DFT results

When C2H4O2SSe [Pc, no. 7] is calculated with r²SCAN+rVV10+SOC (remark: doubtful), the directional harmonic mean hole mass ⟨1/mh*⟩⁻¹ is 1.566 m0.